Simulation summary

monoclinic CaCuCrS3 in P2_1/m; r2SCAN; elastic constant (C44) 37.5 GPa; elastic constant (C55) 36.9 GPa; elastic constant (C66) 52.6 GPa; elastic constant (C15) -10.3 GPa; elastic constant (C25) -3.2 GPa; elastic constant (C35) 10.0 GPa
rhombohedral Ni3Au2Sn2 in R-3m; r2SCAN; electrons per atom (filled shells, Ni 3d) 9.0; band centre from the Fermi level (filled shells, Ni 3d) -1.73 eV; electrons per atom (filled shells, Au 5d) 9.7; band centre from the Fermi level (filled shells, Au 5d) -4.73 eV; electrons per atom (filled shells, Sn 5s) 1.5; band centre from the Fermi level (filled shells, Sn 5s) -8.31 eV
F-43m CdS(100) on Fm-3m CsF(100); r²SCAN+rVV10 with HSE06 band edges; valence offset (film less substrate) 2.47 eV; conduction offset (film less substrate) -2.76 eV
tetragonal CuNi3O4 in I4/mcm; r²SCAN+U; formation energy -1.10 eV/atom